Formula  Symmetry  Functional  Result
CaB2ZrO6  R-3c  SCAN+rVV10  volume of the conventional unit cell (hexagonal axes, Z = 6) 681.8 Å³; volume per atom 11.36 Å³
In$_2$BiS  #166  DFT (LDA)  volume of the conventional unit cell (hexagonal axes, 12 atoms) 301.3 Å³
Ga$_2$PAs  #8  DFT-PBEsol  volume of the conventional unit cell 517.1 Å³; number of formula units Z 6
ScNbGe$_2$  #38  DFT-PBE  volume of the conventional unit cell (Z = 2) 146.2 Å³; volume per atom 18.28 Å³
CaCuZn$_2$Se$_4$  #121  DFT-r2SCAN  volume of the conventional unit cell 399.0 Å³; number of formula units Z 2
Ta$_2$SbO$_7$F  #65  DFT-r2SCAN  volume of the conventional unit cell (22 atoms) 264.3 Å³; volume per atom 12.01 Å³
NbRuIn$_2$Sn$_3$  #47  DFT-r2SCAN  volume of the conventional unit cell 159.1 Å³; number of formula units Z 1; volume per atom 22.73 Å³
SrB$_2$O$_3$(OH)$_2$  #13  r2SCAN+rVV10  volume of the conventional unit cell (Z = 6) 534.0 Å³; volume per atom 8.900 Å³
SnGeO$_4$  #65  rigid-ion Morse (force field)  volume of the conventional unit cell 127.6 Å³; number of formula units Z 2
Sc3Pt2Ga3  P-62m  DFT-r2SCAN  volume of the conventional unit cell (Z = 1) 145.6 Å³
NaLaPd2In4  Amm2  DFT-r2SCAN  volume of the conventional unit cell 366.9 Å³; number of formula units Z 2
BaAl$_2$HfO$_6$  #11  MACE-MPA-0 (machine-learned potential)  volume of the conventional unit cell (20 atoms) 285.3 Å³; volume per atom 14.26 Å³
MoSe$_3$  #63  DFT (LDA)  volume of the conventional unit cell (16 atoms) 377.4 Å³
BeAl$_2$Se$_4$  #62  r2SCAN+rVV10  volume of the conventional unit cell (Z = 4) 548.0 Å³
CdBiP  #5  BEEF-vdW  volume of the conventional unit cell (12 atoms) 357.8 Å³; volume per atom 29.82 Å³
HfTeSe$_4$  #10  r2SCAN+rVV10  volume of the conventional unit cell 160.7 Å³; number of atoms in the cell 6